1. monoclinic ScMoO₄ in P2/c: r2SCAN, with HSE06's ε∞ maximum zone-center phonon frequency with LO-TO splitting 844 cm-1